C$_{20}$H$_{12}$Cd$_3$N$_2$O$_{12}$ (space group P-1, triclinic) | r²SCAN+rVV10 | electron effective mass: 3.70 m0
CuAgBi$_2$O$_4$ (space group C2/m, monoclinic) | PBEsol | electron effective mass: 0.33 m0
Ra$_2$Ag$_5$CmS$_6$ (space group C2/m, monoclinic) | r2SCAN | electron effective mass: 0.35 m0
ordered MgSi$_{0.5}$Ge$_{0.5}$O$_3$ (space group Amm2, orthorhombic), 2 + 2 superlattice | r2SCAN | electron effective mass: 0.42 m0
Pb$_3$Ge$_5$Se$_2$Te$_6$ (space group Cm, monoclinic), -1% uniaxial strain along [100] | PBEsol (remark: doubtful: the gap is so narrow that the bands may be inverted) | electron effective mass: 0.18 m0
Ga$_2$SeTe$_2$ (space group Cc, monoclinic) | TASK | electron effective mass: 0.37 m0
Zr$_4$Rh$_4$BiSb$_3$ (space group P-43m, cubic) | r2SCAN | electron effective mass: 1.58 m0
SiC (space group P3m1, trigonal) | optB88-vdW | electron effective mass: 0.36 m0; vs observed: SiC (alpha, wurtzite, P63mc): electron mass 0.6 m_e (300 K)
Li$_2$CdSiO$_4$ (space group Pnma, orthorhombic) | r2SCAN | electron effective mass: 0.45 m0
CaZrSiO$_5$ (space group C2/c, monoclinic) | r2SCAN | electron effective mass: 1.20 m0
Cs$_8$Fe$_2$O$_7$ (space group P2$_1$/c, monoclinic) | r²SCAN+U | electron effective mass: 0.53 m0
Ag2AlGaS4 (space group I-4), 1 + 1 superlattice | PBEsol | electron effective mass: 0.18 m0
SrTaNO$_2$ (space group Pmc2$_1$, orthorhombic), -1% uniaxial strain along [010] | r2SCAN | electron effective mass: 0.59 m0
ordered Hg$_{0.2}$Mg$_{0.8}$S$_{0.2}$Se$_{0.8}$ (space group R3m, rhombohedral) | PBEsol | electron effective mass: 0.12 m0
BaPdCl$_5$ (space group Immm, orthorhombic) | r²SCAN+rVV10 | electron effective mass: 0.14 m0
GaBN$_2$ (space group R3m, rhombohedral) | HSE06 | electron effective mass: 0.42 m0